PBEsol+SOC run on CrFeIr2 (space group Pmmm), +3% biaxial strain in the (001) plane (remark: doubtful) finished: density of states within about 0.2 eV of the Fermi level = 1.097 states/eV per atom, largest spin moment on one atom = 2.460 μB, largest orbital moment on one atom, in size = 0.108 μB
PBEsol run on rhombohedral W₃Mo₃SnGe (space group R3) finished: density of states within about 0.2 eV of the Fermi level = 0.497 states/eV per atom, shear modulus (Hill average) = 120.9 GPa, Young's modulus (Hill average) = 313.4 GPa, elastic constant C11 = 411.8 GPa, elastic constant C12 = 171.3 GPa, elastic constant C13 = 188.1 GPa
r2SCAN run on tetragonal Ru₂Co₂Cu₂AlGa (space group P4mm) finished: density of states within about 0.2 eV of the Fermi level = 0.715 states/eV per atom, spin polarisation near the Fermi level = -63.48 %, largest spin moment on one atom = 1.407 μB
HSE06 run on CsMnSe2 (space group I-4m2) finished: density of states within about 0.2 eV of the Fermi level = 0.306 states/eV per atom, spin polarisation near the Fermi level = 100 %, largest spin moment on one atom = 4.401 μB
PBEsol run on orthorhombic Ag₂HgGeS₂Te₂ (space group Fmm2), at the lattice parameters of Ag₂HgSnS₂Te₂ finished: density of states within about 0.2 eV of the Fermi level = 0.106 states/eV per atom
AM05 run on tetragonal YAg₂Ga₂ (space group I4/mmm) finished: density of states within about 0.2 eV of the Fermi level = 0.536 states/eV per atom
HSE06 run on trigonal AuPbBi (space group P3m1), +1% (0001) biaxial strain finished: density of states within about 0.2 eV of the Fermi level = 0.344 states/eV per atom, mean Fermi velocity = 9.542 10⁵ m/s
HISS run on orthorhombic Pd₃Ge (010) surface (space group Pnma), 7.8 Å thick film finished: density of states within about 0.2 eV of the Fermi level = 0.305 states/eV per atom
r2SCAN run on CdSbAs (space group P3m1) finished: density of states within about 0.2 eV of the Fermi level = 0.366 states/eV per atom, mean Fermi velocity = 8.201 10⁵ m/s
OFR2 run on Co5Ir (space group P4/mmm), -1.5% biaxial strain in the (001) plane, other dimensions held finished: density of states within about 0.2 eV of the Fermi level = 1.194 states/eV per atom, spin polarisation near the Fermi level = -43.48 %, largest spin moment on one atom = 1.713 μB
BLYP run on fcc ruthenium monohydride finished: density of states within about 0.2 eV of the Fermi level = 0.590 states/eV per atom, mean Fermi velocity = 5.940 10⁵ m/s
r2SCAN run on Mg8La, (110) film, about 14 Å thick ({100} on the underlying cubic axes), with Ca for the outermost Mg finished: density of states within about 0.2 eV of the Fermi level = 0.743 states/eV per atom
WC run on hexagonal HfZr (space group P6̄m2), +3% (0001) biaxial strain finished: density of states within about 0.2 eV of the Fermi level = 0.964 states/eV per atom, mean Fermi velocity = 3.110 10⁵ m/s
PBEsol run on tetragonal WPtNi₂ (space group I4̄m2) finished: density of states within about 0.2 eV of the Fermi level = 0.660 states/eV per atom, mean Fermi velocity = 3.136 10⁵ m/s, shear modulus (Hill average) = 114.1 GPa, Young's modulus (Hill average) = 302.9 GPa, elastic constant C11 = 370.2 GPa, elastic constant C12 = 266.6 GPa
r2SCAN run on MgYZn2 (space group Fm-3m) finished: density of states within about 0.2 eV of the Fermi level = 0.324 states/eV per atom, mean Fermi velocity = 8.299 10⁵ m/s, Drude plasma energy (mean over directions) = 5.658 eV, resistivity times mean free path, ρλ (mean over directions) = 13.55 10⁻¹⁶ Ω m²
MS2 run on 1T-titanium(IV) selenide (space group P3̄m1), +1.5% axial strain along [11̄00] at fixed cross-section finished: density of states within about 0.2 eV of the Fermi level = 0.204 states/eV per atom, mean Fermi velocity = 3.005 10⁵ m/s
vdW-DF2 run on hexagonal Pd₃C (space group P6₃22) finished: density of states within about 0.2 eV of the Fermi level = 0.460 states/eV per atom
AM05 run on orthorhombic Sn₃Ge₂ (space group Imm2), at a pressure of 2 GPa finished: density of states within about 0.2 eV of the Fermi level = 0.085 states/eV per atom
N12 run on SrNiGe2 (space group Cmcm), (001) surface, 6.3 Å film finished: density of states within about 0.2 eV of the Fermi level = 0.730 states/eV per atom
TPSS run on hexagonal PtIn (space group P6₃/mmc) finished: density of states within about 0.2 eV of the Fermi level = 0.331 states/eV per atom, mean Fermi velocity = 8.787 10⁵ m/s
HISS run on hexagonal aluminium diboride (space group P6/mmm) finished: density of states within about 0.2 eV of the Fermi level = 0.105 states/eV per atom
HSE06 run on monoclinic Pt₃Cu₄ (100) surface (space group C2/m), 15.6 Å thick film finished: density of states within about 0.2 eV of the Fermi level = 0.345 states/eV per atom
optB88-vdW run on tetragonal TaSbRh₆ (space group P4/mmm) finished: density of states within about 0.2 eV of the Fermi level = 0.616 states/eV per atom
optB88-vdW run on orthorhombic Rh₅Ge₃ (space group Cmmm) finished: density of states within about 0.2 eV of the Fermi level = 0.422 states/eV per atom
rSCAN run on TaCo2As2 (space group P-3m1) finished: density of states within about 0.2 eV of the Fermi level = 0.596 states/eV per atom
vdW-DF-C09 run on Y2Au3Si (space group Pmm2), +1.5% biaxial strain in the (100) plane finished: density of states within about 0.2 eV of the Fermi level = 0.475 states/eV per atom
r2SCAN run on monoclinic Ag₃BiTe₄ (space group C2/m) finished: density of states within about 0.2 eV of the Fermi level = 0.366 states/eV per atom
HSE06 run on cubic Na₂Rh (space group Fm3̄m) finished: density of states within about 0.2 eV of the Fermi level = 1.001 states/eV per atom, spin polarisation near the Fermi level = -84.91 %, largest spin moment on one atom = 1.327 μB
PBEsol run on trigonal RhNi₄Al₅ (space group P3m1), at a pressure of 2 GPa finished: density of states within about 0.2 eV of the Fermi level = 0.583 states/eV per atom
HSE06 run on tetragonal RuNiSi (space group P4/nmm) finished: density of states within about 0.2 eV of the Fermi level = 0.168 states/eV per atom, spin polarisation near the Fermi level = -47.49 %, largest spin moment on one atom = 1.344 μB
HISS run on HfGa2 (space group P6/mmm) finished: density of states within about 0.2 eV of the Fermi level = 0.107 states/eV per atom
r2SCAN-L run on cubic ReCo₂Ge (space group Fm3̄m), at the lattice parameters of MnCo₂Ge finished: density of states within about 0.2 eV of the Fermi level = 1.478 states/eV per atom, mean Fermi velocity = 1.560 10⁵ m/s, spin polarisation near the Fermi level = -56.31 %, largest spin moment on one atom = 1.301 μB